Sr2Rh12P7 (P-3) by r2SCAN -> Sr-site Vzz 0.82 ×10²¹ V/m², asymmetry parameter η of the Sr EFG tensor 0.00, absolute value of eQV_zz/h at the strontium nucleus 6.04 MHz, highest zero-field quadrupole resonance frequency of the Sr nuclei 1.01 MHz
Y₂SbS (R-3m) by r2SCAN+rVV10 -> Y-site Vzz 0.66 ×10²¹ V/m², asymmetry parameter η of the Y EFG tensor 0.00, Sb-site Vzz 2.60 ×10²¹ V/m², asymmetry parameter η of the Sb EFG tensor 0.00, absolute value of eQV_zz/h at the antimony nucleus 34.1 MHz, highest zero-field quadrupole resonance frequency of the Sb nuclei 10.2 MHz
ZnNb₃ (Pm-3m) by r2SCAN -> Nb-site Vzz -0.87 ×10²¹ V/m², asymmetry parameter η of the Nb EFG tensor 0.00, absolute value of eQV_zz/h at the niobium nucleus 6.75 MHz, highest zero-field quadrupole resonance frequency of the Nb nuclei 1.13 MHz, Zn-site Vzz 0.00 ×10²¹ V/m²
Rh₅RuTa₄ (P-1) by r2SCAN -> Ru-site Vzz 3.61 ×10²¹ V/m², asymmetry parameter η of the Ru EFG tensor 0.88, absolute value of eQV_zz/h at the ruthenium nucleus 40.2 MHz, highest zero-field quadrupole resonance frequency of the Ru nuclei 10.8 MHz